Ba15SrBi8Al8O48 [F-43m], wavelength: 580, thickness: 500, diameter: 5, bias: 0, gap: HSE06, bands: semilocal by AMSET (on r2SCAN's bands) => mobility of electrons in the photodiode 391.6 cm²/(V s), mobility of holes in the photodiode 10.1 cm²/(V s)
V5W2Cr [I4/mmm] by r²SCAN => volume 13.7 Å³/atom
Pd6GaSe2 [I4mm] by r²SCAN => permittivity at 633 nm (ε1) -8.9, permittivity at 633 nm (ε2) 24
SrYb(OH)₂Cl₂ [P3m1, trigonal] by r²SCAN => energy above hull 72 meV/atom, cohesive energy 4.39 eV/atom, density 4.42 g/cm³, formation energy with spin-orbit coupling -2.280 eV/atom
Sb2STe2 [Cm], at 1.5 GPa by LDA => volume 26.6 Å³/atom
TaSn₃S₈ [P2/m, monoclinic], V_S⁰ defect (site 4 of 4), 24-atom cell, from the pure elements by rVV10 => defect formation energy 1.73 eV
NiRh₅ [Pmmm, orthorhombic] by r²SCAN => states at the Fermi level per eV per atom of its element (Ni 3d) 0.98, states at the Fermi level per eV per atom of its element (Rh 4d) 1.22
Y₃MnAlS₇ [P6₃, hexagonal] by r²SCAN => field gradient Vzz (Y) -5.52 ×10²¹ V/m², field gradient's asymmetry (Y) 0.10, field gradient Vzz (Mn) -0.141 ×10²¹ V/m², field gradient's asymmetry (Mn) 0.00, quadrupole coupling size (Mn) 1.13 MHz, highest NQR line (Mn) 0.338 MHz
C₁₃H₁₂N₂O₂ [P1̄, triclinic] by r2SCAN + SOC => valence spin splitting 0.00 meV, valence spin splitting coefficient α 0.00 eV Å, conduction spin splitting 0.00 meV, conduction spin splitting coefficient α 0.00 eV Å
Rb2NaAmI6 [R-3m] by r2SCAN+rVV10 => effective density of valence states at 300 K 2.1e+20 per cm³, distance to the next valence band of its spin 0.00 eV, distance to the valence top of the other spin 0.39 eV
Cu₄SiP₈ [I4₁/a, tetragonal] by r²SCAN => distance to the next valence band 0.00 eV
Sc₂C(0001) [P3̄m1]/WSe₂(0001) [P6₃/mmc] interface by r2SCAN+rVV10 => shortest distance across 2.83 Å, interface dipole 0.09 eV
SiH₃Br [Cmc2₁, orthorhombic], at 2 GPa by LDA => lowest optical phonon at the zone centre (negative if imaginary) 57.23 cm⁻¹
Sr2In3Bi2 [C2/m] by r2SCAN+rVV10 (remark: metallic, and in good metals electrons carry most of the heat) => bulk over shear modulus 4.35, longitudinal sound speed 2.61 km/s, transverse sound speed 1.09 km/s, mean sound speed 1.24 km/s, Debye temperature 116 K, minimum lattice thermal conductivity 0.27 W/(m K)
Hg2SnF8 [C2/m] by HSE => calculated least direct gap 3.79 eV, calculated band gap with spin-orbit coupling 3.26 eV, calculated least direct gap with spin-orbit coupling 3.63 eV
Li₂ZnSn [Fm3̄m, cubic] by r²SCAN => plasma frequency 7.14 eV, rms Fermi velocity 10.9 ×10⁵ m/s, resistivity times mean free path 10.8 ×10⁻¹⁶ Ω m²
Ni₅Ta₁₁O₃₂ (001) surface [Cmmm, orthorhombic] by r²SCAN => work function 3.99 eV
ZnGa2Te3S [P1] by r2SCAN + SOC => undoped carriers of each sign (900 K) 1.3e+16 per cm³
Pb₂CdSnTe₄ [R3m, rhombohedral] by r²SCAN => energy of formation -0.42 eV/atom
AgScSe2 [Cm] by HSE => calculated least direct gap 2.19 eV, calculated band gap with spin-orbit coupling 1.31 eV
La2YMgC [P4/mmm] by r²SCAN => bulk modulus 54 GPa
MnPd₂Cu [I4/mmm, tetragonal] by r²SCAN => mean Bader charge (Mn) 0.92 e, mean Bader charge (Pd) -0.52 e, mean Bader charge (Cu) 0.12 e
Nb₃MoN₄ [P6̄m2, hexagonal], +1.5% biaxial strain in the (0001) plane by LDA => density of states within about 0.2 eV of the Fermi level 0.299 states/eV per atom
CaCu₂GeSe₄ [I4̄2m, tetragonal] by HSE => calculated band gap 1.77 eV